Formula  Symmetry  Method  Result
Pb2MgN6C6O6  No. 148  MACE-MPA-0 (machine-learned potential)  unit cell volume (hexagonal axes) 711.2 Å³; number of atoms in the cell 63
Au3Cu  Pmmn  DFT-r2SCAN  unit cell volume (Z = 2) 129.4 Å³
Mg2ZnS2Se  No. 36  optB86b-vdW  conventional cell volume 548.5 Å³; number of formula units Z 4
GeTe3S  No. 8  DFT (LDA)  volume of the conventional unit cell (20 atoms) 549.8 Å³
1T-tin(IV) selenide  No. 164  PBE+D3(BJ)  unit-cell volume (3 atoms) 76.79 Å³
C15 CaPt2  No. 227  DFT-PBEsol  unit cell volume 439.6 Å³; number of formula units Z 8
Co3AlNi2  P3m1  r2SCAN+rVV10  volume of the conventional unit cell (Z = 1) 66.23 Å³
calcium tetrafluoroborate  No. 12  r2SCAN+rVV10  cell volume 231.0 Å³; number of formula units Z 2
PdAu6Sn  No. 187  DFT-r2SCAN  unit cell volume 142.2 Å³; number of atoms in the cell 8; volume per atom 17.78 Å³
zinc tin diarsenide  No. 112  r2SCAN+rVV10  volume of the conventional unit cell 399.2 Å³; number of formula units Z 4; volume per atom 24.95 Å³
titanium nitrate  No. 14  r2SCAN+rVV10  unit cell volume (68 atoms) 828.9 Å³
K3GeSe3  C2/m  DFT-r2SCAN  volume of the unit cell (Z = 4) 887.8 Å³; volume per atom 31.71 Å³
Na4Cd2As2O  No. 139  DFT-HSE06  conventional cell volume 371.0 Å³; number of atoms in the cell 18
Al3Ge2  No. 127  DFT-PBEsol  cell volume V (Z = 2) 176.8 Å³
La3Cu2Zn4  C2/m  HISS  conventional cell volume 405.6 Å³; number of atoms in the cell 18
KAlGe3O8  No. 8  DFT-r2SCAN  conventional cell volume (Z = 2) 270.9 Å³; volume per atom 10.42 Å³